First-principles data

## W2O3(PO4)2 (P21/m)
r²SCAN results
distance to the next valence band: 0.00 eV

## CaSnTe2 (P4/mmm, no. 123)
r2SCAN+rVV10 results
distance to the next valence band: 1.69 eV

## SrAg2Se2 (I4/mmm, no. 139)
r²SCAN results
distance to the next valence band: 0.10 eV

## Sr2InAlSe5 (Cmc21, no. 36)
r2SCAN+rVV10 results
distance to the next valence band: 0.00 eV

## CsNaSeO4 (P63, no. 173)
r²SCAN results
distance to the next valence band: 0.00 eV

## Ac(HF)(BF4)2F (P21/m, no. 11)
r²SCAN results
distance to the next valence band: 0.06 eV

## LiVN2 (Pna21, no. 33)
r²SCAN results
distance to the next valence band: 0.00 eV

## La3NbO4S3 (Pna21)
r²SCAN results
distance to the next valence band: 0.00 eV